| Formula | Symmetry | Case | Functional | Remark | Pair interaction energy (negative = attractive) [eV] |
|---|---|---|---|---|---|
| SnCu2Pd6Sr4Sb7 | P1 | small pair separation | DFT (PBEsol) | doubtful: the cells may differ in a second way, such as a distortion that only some of them made, so their differences needn't come from the stated change | -0.117 |
| Ta2ZnSO5 | Amm2 | small pair separation | r2SCAN meta-GGA | - | -0.878 |
| lanthanum titanium selenide La2Ti13Se12 | P1 | small pair separation | PET-OMat-S (machine-learned potential) | doubtful: the cells may differ in a second way, such as a distortion that only some of them made, so their differences needn't come from the stated change | 0.231 |